{"formula": "IrLiB", "sg": "Fddd", "xc": "r²SCAN", "total spin moment [μB per formula unit]": 0.00}
{"formula": "ZnCd2CaO4", "sg": "R-3m", "xc": "r²SCAN", "total spin moment [μB per formula unit]": 0.00}
{"formula": "NpO6S", "sg": "P2_1/c", "xc": "r²SCAN", "total spin moment [μB per formula unit]": 1.00}
{"formula": "Rh3GaS6", "sg": "P2_1", "xc": "HSE", "total spin moment [μB per formula unit]": 0.00}
{"formula": "CdCs6GeSb4", "sg": "P2_1/m", "xc": "r²SCAN", "total spin moment [μB per formula unit]": 0.00}
{"formula": "Ta5NiGe2", "sg": "I4/mcm", "xc": "r²SCAN", "total spin moment [μB per formula unit]": 0.00}
{"formula": "Pd5Mn2Sb", "sg": "I4/mmm", "xc": "PBEsol+SOC", "remark": "not the ground state", "total spin moment [μB per formula unit]": 8.52}
{"formula": "Ba2Ga3Ge", "sg": "Pmm2", "xc": "r²SCAN+rVV10", "total spin moment [μB per formula unit]": 0.00}
{"formula": "BaCo2Si", "sg": "Pmmn", "xc": "GGA-PBEsol", "remark": "another spin order may be lower", "total spin moment [μB per formula unit]": 1.69}
{"formula": "NaKSeS", "sg": "P6_3mc", "xc": "r²SCAN+rVV10", "total spin moment [μB per formula unit]": 0.00}
{"formula": "AlCu6Ge", "sg": "Pmm2", "xc": "r²SCAN", "total spin moment [μB per formula unit]": 0.00}
{"formula": "NpLuPO", "sg": "Pmc2_1", "xc": "r²SCAN", "total spin moment [μB per formula unit]": 0.00}
{"formula": "anti-La2O3-type Mg3Sb2", "xc": "r²SCAN+rVV10", "total spin moment [μB per formula unit]": 0.00}
{"formula": "VHf15O32", "sg": "Im-3m", "xc": "r²SCAN", "remark": "the magnetic order is undecided", "total spin moment [μB per formula unit]": 1.00}
{"formula": "AlCuCo", "sg": "P2_1/m", "xc": "LDA", "remark": "another spin order may be lower", "total spin moment [μB per formula unit]": 1.3}
{"formula": "KRbO2", "sg": "Pmmn", "xc": "r²SCAN", "total spin moment [μB per formula unit]": 0.00}
{"formula": "VZr2SrN5", "sg": "P2_1", "xc": "r²SCAN", "total spin moment [μB per formula unit]": 0.00}
{"formula": "Te7O6F30", "sg": "R-3", "xc": "r²SCAN+rVV10", "total spin moment [μB per formula unit]": 0.00}
{"formula": "Fe4Pd4Ni", "sg": "I4/mmm", "xc": "GGA-PBEsol", "remark": "another spin order may be lower", "total spin moment [μB per formula unit]": 13.33}
{"formula": "ThYB8", "sg": "Cmmm", "xc": "r²SCAN", "total spin moment [μB per formula unit]": 0.00}
{"formula": "wurtzite-kesterite ZnCu2GeSe4", "xc": "r²SCAN", "total spin moment [μB per formula unit]": 0.00}
{"formula": "FeAsSe", "sg": "P2/m", "xc": "r²SCAN", "total spin moment [μB per formula unit]": 0.01}
{"formula": "Pt3Co4Nb", "sg": "P-4m2", "xc": "r²SCAN", "total spin moment [μB per formula unit]": 6.73}
{"formula": "La4Ti2MgZnN2", "sg": "I4/mmm", "xc": "HISS", "remark": "another spin order may be lower", "total spin moment [μB per formula unit]": 2.98}